DFT results

PET-OMAD-S (machine-learned potential) run on ordered Ta0.5Nb0.5Te4 (P422) finished: bulk modulus = 35 GPa
r²SCAN+rVV10 run on SrInAs (Pnma) finished: bulk modulus = 43 GPa
PET-MAD-S 1.6+D3(BJ) (machine-learned potential) run on Sc2H2IBr3 (P3m1) finished: bulk modulus = 35 GPa
DFT-r2SCAN run on Sc-Rh-In compound Sc5Rh6In (Cmmm) finished: bulk modulus = 155 GPa